r2SCAN+rVV10 run on Ni2SnTe3 [P-3m1, trigonal] finished: energy above hull = 45 meV/atom, cohesive energy = 3.69 eV/atom, states at Fermi level = 0.60 per eV per atom, unenhanced Sommerfeld coefficient = 8.52 mJ/(mol K²), density = 7.67 g/cm³, formation energy with spin-orbit coupling = -0.220 eV/atom
r2SCAN+rVV10 run on GaAlS3 [Cmc21, orthorhombic] finished: vibrational entropy (50 K) = 8.5 J/(mol K), vibrational entropy (100 K) = 32.0 J/(mol K), vibrational entropy (200 K) = 83.0 J/(mol K), vibrational entropy (298 K) = 123.5 J/(mol K), vibrational entropy (600 K) = 204.5 J/(mol K), vibrational entropy (1000 K) = 266.5 J/(mol K)
r2SCAN run on YAu4Bi [F-43m, cubic] finished: energy above hull = 89 meV/atom, cohesive energy = 3.78 eV/atom, states at Fermi level = 0.13 per eV per atom, unenhanced Sommerfeld coefficient = 1.80 mJ/(mol K²), density = 14.19 g/cm³, formation energy with spin-orbit coupling = -0.428 eV/atom
r2SCAN run on Ca2GaAl [P4/mmm] finished: energy above hull = 85 meV/atom, cohesive energy = 2.99 eV/atom, states at Fermi level = 0.43 per eV per atom, unenhanced Sommerfeld coefficient = 4.08 mJ/(mol K²), density = 2.95 g/cm³
r2SCAN+rVV10 run on glassy (SnO2)0.711(ZnO)0.258(Ga2O3)0.031 (remark: a learned potential made the glass) finished: vibrational entropy at 300 K = 2.43 k_B per atom, zero-point energy = 66.8 meV/atom
PBEsol run on In2AlSb3 [I-4m2] finished: lowest optical phonon at the zone centre (negative if imaginary) = 36.14 cm⁻¹, mean linear thermal expansion coefficient at 300 K = 4.704 10⁻⁶/K, mean Grüneisen parameter at 300 K = 0.541, heat capacity at constant pressure at 300 K = 142.86 J/(mol K), entropy at 298.15 K = 244.38 J/(mol K)
r2SCAN+rVV10 run on Ca2YTe3 [Immm, orthorhombic] finished: energy above hull = 29 meV/atom, cohesive energy = 4.50 eV/atom, states at Fermi level = 0.35 per eV per atom, unenhanced Sommerfeld coefficient = 4.92 mJ/(mol K²), density = 5.00 g/cm³, formation energy with spin-orbit coupling = -1.773 eV/atom
r2SCAN run on V4Rh5Zn [P4/mmm, tetragonal] finished: energy above hull = 36 meV/atom, cohesive energy = 5.17 eV/atom, states at Fermi level = 0.70 per eV per atom, unenhanced Sommerfeld coefficient = 16.4 mJ/(mol K²), density = 9.60 g/cm³
PBEsol+DMFT run on YCo2Zn [R3m, rhombohedral] finished: electronic heat capacity coefficient γ = 41.96 mJ/(mol K²)
PBEsol+DMFT run on NbNiSi [Imma, orthorhombic] finished: electronic heat capacity coefficient γ = 5.394 mJ/(mol K²)
PBEsol+DMFT run on Pb2ZrNbO6 [R3m] finished: electronic heat capacity coefficient γ = 12.53 mJ/(mol K²)
r2SCAN run on V5P3N [P63/mcm, hexagonal] finished: energy above hull = 95 meV/atom, cohesive energy = 5.19 eV/atom, states at Fermi level = 0.59 per eV per atom, unenhanced Sommerfeld coefficient = 12.42 mJ/(mol K²), density = 5.86 g/cm³
r2SCAN run on Pd5Zn [R32, rhombohedral] finished: energy above hull = 36 meV/atom, cohesive energy = 3.87 eV/atom, states at Fermi level = 1.35 per eV per atom, unenhanced Sommerfeld coefficient = 19.14 mJ/(mol K²), density = 11.24 g/cm³
PBEsol+DMFT run on Co2Ni2Cu3 [C2/m, monoclinic] finished: electronic heat capacity coefficient γ = 99.82 mJ/(mol K²)
r2SCAN run on LaCuAu3 [Cmcm, orthorhombic] finished: energy above hull = 100 meV/atom, cohesive energy = 4.14 eV/atom, states at Fermi level = 0.38 per eV per atom, unenhanced Sommerfeld coefficient = 4.50 mJ/(mol K²), density = 12.57 g/cm³, formation energy with spin-orbit coupling = -0.526 eV/atom
r2SCAN+rVV10 run on In2VTe4 [P-3m1, trigonal] finished: isochoric heat capacity (50 K) = 80.5 J/(mol K), isochoric heat capacity (100 K) = 133.7 J/(mol K), isochoric heat capacity (200 K) = 162.4 J/(mol K), isochoric heat capacity (298 K) = 168.7 J/(mol K), isochoric heat capacity (600 K) = 172.9 J/(mol K), isochoric heat capacity (1000 K) = 174.3 J/(mol K)
r2SCAN+rVV10 run on La3MnBi5 [P63/mcm, hexagonal] finished: cohesive energy = 4.06 eV/atom, states at Fermi level = 0.39 per eV per atom, unenhanced Sommerfeld coefficient = 8.19 mJ/(mol K²), density = 9.41 g/cm³, formation energy with spin-orbit coupling = -0.869 eV/atom
r2SCAN run on CaRhIrAs2 [I-4m2, tetragonal] finished: energy above hull = 73 meV/atom, cohesive energy = 4.82 eV/atom, states at Fermi level = 0.38 per eV per atom, unenhanced Sommerfeld coefficient = 4.45 mJ/(mol K²), density = 8.57 g/cm³, formation energy with spin-orbit coupling = -0.731 eV/atom
PBEsol+DMFT run on CoPTe [Pmn21] finished: electronic heat capacity coefficient γ = 1.326 mJ/(mol K²)
r2SCAN run on SmZrF7 [P21, monoclinic] finished: isochoric heat capacity (50 K) = 47.7 J/(mol K), isochoric heat capacity (100 K) = 107.1 J/(mol K), isochoric heat capacity (200 K) = 166.5 J/(mol K), isochoric heat capacity (298 K) = 191.7 J/(mol K), isochoric heat capacity (600 K) = 215.1 J/(mol K), isochoric heat capacity (1000 K) = 221.4 J/(mol K)
r2SCAN run on CrNiRh2 [P4/mmm, tetragonal] finished: energy above hull = 28 meV/atom, cohesive energy = 4.84 eV/atom, states at Fermi level = 0.96 per eV per atom, unenhanced Sommerfeld coefficient = 9.08 mJ/(mol K²), density = 10.22 g/cm³
r2SCAN run on Ag2Te [P4/nmm, tetragonal] finished: energy above hull = 30 meV/atom, cohesive energy = 2.74 eV/atom, states at Fermi level = 0.08 per eV per atom, unenhanced Sommerfeld coefficient = 0.57 mJ/(mol K²), density = 8.41 g/cm³, formation energy with spin-orbit coupling = -0.067 eV/atom; vs expt.: Ag2Te (P21/c): cohesive energy = 2.82 eV per atom (heats of formation), density = 8.32 g/cm³; Ag2Te (monoclinic, P21/c): formation enthalpy = -36 kJ/mol (298 K)
r2SCAN run on Ag2Al5 [R-3m, rhombohedral] finished: energy above hull = 13 meV/atom, cohesive energy = 3.40 eV/atom, states at Fermi level = 0.35 per eV per atom, unenhanced Sommerfeld coefficient = 5.74 mJ/(mol K²), density = 5.10 g/cm³
PBEsol+DMFT run on Pt5Ni [P-62m, hexagonal] finished: electronic heat capacity coefficient γ = 32.670 mJ/(mol K²)
PBEsol+DMFT run on YNb2B6(10-10) surface [P6/mmm, hexagonal], 9.4 Å film finished: electronic heat capacity coefficient γ = 9.396 mJ/(mol K²)
r2SCAN run on Hf4N3 [I4/mmm, tetragonal] finished: energy above hull = 76 meV/atom, cohesive energy = 7.31 eV/atom, states at Fermi level = 0.42 per eV per atom, unenhanced Sommerfeld coefficient = 6.86 mJ/(mol K²), density = 13.55 g/cm³, formation energy with spin-orbit coupling = -1.620 eV/atom
r2SCAN+rVV10, harmonic run on half-Heusler HfPtSn, element: Pt finished: ratio of the lowest phonon gap's upper edge to its lower (1 if there is no gap) by r2SCAN = 1.08, zero-point energy by r2SCAN = 25.8 meV per atom, vibrational entropy at 298 K by r2SCAN = 110.4 J/(mol K), mean frequency of Pt's vibrations by r2SCAN = 128 cm⁻¹, mean force constant of Pt by r2SCAN = 207 N/m, root-mean-square displacement of Pt along one axis at 0 K by r2SCAN = 0.0279 Å
r2SCAN run on AuInGa4 [C2/m] finished: energy above hull = 114 meV/atom, cohesive energy = 2.88 eV/atom, states at Fermi level = 0.38 per eV per atom, unenhanced Sommerfeld coefficient = 5.46 mJ/(mol K²), density = 8.41 g/cm³, formation energy with spin-orbit coupling = -0.027 eV/atom
r2SCAN run on BaNiN3 [C2/m] finished: vibrational entropy (50 K) = 18.5 J/(mol K), vibrational entropy (100 K) = 48.5 J/(mol K), vibrational entropy (200 K) = 96.0 J/(mol K), vibrational entropy (298 K) = 132.0 J/(mol K), vibrational entropy (600 K) = 205.5 J/(mol K), vibrational entropy (1000 K) = 264.5 J/(mol K)
PBEsol+DMFT run on W2VS3Se3 [Cm, monoclinic], -1.5% biaxial strain in the (100) plane finished: electronic heat capacity coefficient γ = 12.852 mJ/(mol K²)
r2SCAN+rVV10 run on TlCoPaSe3 [Cmcm] finished: energy above hull = 31 meV/atom, cohesive energy = 4.71 eV/atom, states at Fermi level = 0.20 per eV per atom, unenhanced Sommerfeld coefficient = 2.82 mJ/(mol K²), density = 8.04 g/cm³, formation energy with spin-orbit coupling = -0.972 eV/atom
r2SCAN run on PbTiO3 [P21/m] finished: lowest optical phonon at the zone centre (negative if imaginary) = 45.47 cm⁻¹, mean linear thermal expansion coefficient at 300 K = 13.80 10⁻⁶/K, mean Grüneisen parameter at 300 K = 0.853, heat capacity at constant pressure at 300 K = 99.90 J/(mol K), entropy at 298.15 K = 124.90 J/(mol K); vs expt.: PbTiO3 (P4mm): heat capacity = 104.4 J/(mol K) (298 K); PbTiO3 (macedonite, P4mm): standard entropy = 111.9 J/(mol K) (298.15 K); PbTiO3 (perovskite, P4mm): linear thermal expansion coefficient = -6 10⁻⁶/K (ceramic)